Task: estimate the r²SCAN result for IrSbAs (space group #14).
Answer: elastic tensor component C<sub>44</sub> 88.5 GPa, elastic tensor component C<sub>55</sub> 83.4 GPa, elastic tensor component C<sub>66</sub> 111 GPa, elastic tensor component C<sub>15</sub> 14.4 GPa, elastic tensor component C<sub>25</sub> -19.6 GPa and elastic tensor component C<sub>35</sub> -21.8 GPa